First-principles data

| crystal | symmetry | case | method | Sommerfeld parameter γ [mJ/(mol K²)] | measured |
|---|---|---|---|---|---|
| (0001)-oriented Pd3Rh2 surface | R-3m, #166 | 11.1 Å thick film | PBEsol+DMFT | 37.885 | - |
| Fe3Ta2Zr | P4/mmm, #123 | - | PBEsol+DMFT | 41.994 | - |
| WC-type molybdenum monocarbide (MoC) | - | +3% biaxial strain parallel to (10-10) | PBEsol+DMFT | 1.142 | unstrained MoC (phase not stated): Sommerfeld coefficient 4.4 mJ/(mol K²) (nearly stoichiometric, composition closest to 1:1) |
| SnTi2In3O6 | C2/m, #12 | - | PBEsol+DMFT | 33.92 | - |
| NbCo5PtAl | Amm2 | - | PBEsol+DMFT | 36.344 | - |
| chromium diarsenide (CrAs2) | P63/mmc, #194 | - | PBEsol+DMFT | 1.656 | - |
| LaFeCuAl5 | Imm2 | +6.75% shear strain between [001] and [010] | PBEsol+DMFT | 12.952 | - |
| Ti2TaZn | P4/mmm | - | PBEsol+DMFT | 15.096 | - |
| Au2AgCuBa4O8 | I4/mmm, #139 | at p = 5 GPa | PBEsol+DMFT | 24.61 | - |
| (001)-oriented RhCu2Se4 surface | P2/m, #10 | 11.4 Å thick film | PBEsol+DMFT | 7.119 | - |
| Ti3S2Se4 | P-3m1, #164 | - | PBEsol+DMFT | 4.932 | - |
| Co5Fe | Cmmm, #65 | - | PBEsol+DMFT | 75.60 | - |